First-principles data

Sr2Cu2ZnO2Se2 [I4/mmm] by r2SCAN -> electron Frohlich coupling 0.838, electron polaron binding 28 meV, electron polaron mass 0.21 m_e, hole Frohlich coupling 2.35, hole polaron binding 79 meV
Y2Sc4Sn3O2 [I4/mmm] by r2SCAN -> bulk modulus 88 GPa
La2Rh3 [Fdd2] by r2SCAN -> mean Bader basin volume (La) 21.4 Å³, mean Bader basin volume (Rh) 21.3 Å³
YRu2IrC [P4/mmm] by r2SCAN -> volume 14.3 Å³ per atom
CdPuF5 [C2/c] by r²SCAN+U -> energy above hull 127 meV/atom, density 5.92 g/cm³
La5As4Te (010) [Immm] by r²SCAN+rVV10 -> surface energy 0.71 J/m²
B2 RhIn, +0.5% biaxial strain in the (110) plane by LDA -> computed band gap 0.00 eV
tetragonal RbN3 (112)/tetragonal Bi2O2Se (103) stack by r²SCAN+rVV10 -> work of separation 0.45 J/m², shortest distance across 2.51 Å, interface dipole -0.77 eV
GaAlPN [Pmm2] by BLYP -> energy of formation -0.65 eV per atom
kravtsovite (PdAg2S) by r2SCAN -> elastic constant (C44) 20.6 GPa, elastic constant (C55) 8.8 GPa, elastic constant (C66) 12.9 GPa
Hf2TiFe [Imm2] by r2SCAN -> net moment 0.00 μB per atom
Na2LiGdBr6 [R3] by r²SCAN+rVV10 -> net moment 0.70 μB per atom
CaAl2Si2-type BaMg2As2 [P-3m1] by r²SCAN with independent particles and HSE06's gap -> spread of the onset of absorption between polarisations 0.04 eV, electronic permittivity by independent particles 7.92, limiting solar efficiency of a film 500 nm thick 12.5 %, absorption coefficient at 589 nm 0.00 per μm
Nb4Mo3Fe [Pmmm] by r2SCAN -> bulk modulus 203 GPa
Y2WO6 [P2/c] by HSE06 -> energy of formation -3.13 eV per atom [experiment: formation enthalpy -2929 kJ/mol]
BaFe2(P2O7)F2 (010) [Pmmn], top layer half a layer of Fe, then O by r²SCAN+U -> surface energy 0.90 J/m²
CuSi2BP4 [I-42m] by HSE06+D3 (remark: without LO-TO splitting) -> top optical phonon 743 cm⁻¹
Ca5Se4S (001) [Immm], top layer half a layer of CaSe, then CaSe, CaSe and CaSe, from the bulk band edges by r²SCAN+rVV10 -> surface electron affinity 2.58 eV
SrMgVF6 [C2/c] by r²SCAN+U -> net moment 0.00 μB per atom
LaMgAg4 [F-43m] by r2SCAN -> interband ε2 (3 eV) 7.5, interband ε2 (5 eV) 4.0
MgV6O5F19 [P1] by r²SCAN+U+rVV10 shifted to the HSE06 gap -> refractive index at long wavelengths 1.85, electronic permittivity 3.41, refractive index at 589 nm 1.91, birefringence at long wavelengths 0.149, birefringence at 589 nm 0.190, Abbe number 18
KTlO2 (11-20) [R-3m], 5.2 Å film by HISS -> surface ionization energy 5.82 eV
Y2Te3 [P4_2/mmc] by optB86b-vdW -> volume 30.7 Å³ per atom
cubic Hf3N4 [I-43d], +1.5% uniaxial strain along [110] by HISS -> lowest optical phonon at the zone centre (negative if imaginary) 93.05 cm⁻¹
zinc-blende ZnTe (110)/tetragonal Cu2ZnGeSe4 (101) stack by r²SCAN+rVV10 -> work of separation 0.62 J/m², shortest distance across 2.42 Å, interface dipole -0.33 eV
PdSbO4 [Cmmm] by r2SCAN -> volume 11.6 Å³ per atom
α-WCl6, at 6 GPa by vdW-DF-C09 -> hole mass (harmonic mean over directions) 0.543 m_e
Ba2PtAu3Sn4 [P-4m2] by r2SCAN -> states at the Fermi level per eV per atom of its element (Ba 5d) 0.53, states at the Fermi level per eV per atom of its element (Pt 5d) 0.37, states at the Fermi level per eV per atom of its element (Au 5d) 0.11, states at the Fermi level per eV per atom of its element (Sn 5s) 0.080, states at the Fermi level per eV per atom of its element (Sn 5p) 0.52
NH4CuPO4·H2O [Pmn2_1] by r²SCAN+rVV10 -> site moments (Cu) 0.73 μB
CaSc5Se6 [C2/m] by r2SCAN -> mean Bader charge (Ca) 1.39 e, mean Bader charge (Sc) 1.59 e, mean Bader charge (Se) -1.56 e
ScSbO4 [Cmmm], gap: G0W0, wavelength: 193, period: 100, width: 30, height: 150 by Meep, on r²SCAN+rVV10 with the gap of G₀W₀@r²SCAN -> wire-grid extinction ratio at 193 nm 4.9 dB, wire-grid transmittance at 193 nm 72 %
LiAc2TcO6 [P2_1/c] by r2SCAN -> electrons per atom (filled shells, Ac 6d) 1.0, band centre from the valence band top (filled shells, Ac 6d) -4.01 eV, electrons per atom (filled shells, Ac 5f) 0.4, band centre from the valence band top (filled shells, Ac 5f) -3.51 eV, electrons per atom (filled shells, Tc 4d) 4.5, band centre from the valence band top (filled shells, Tc 4d) -4.41 eV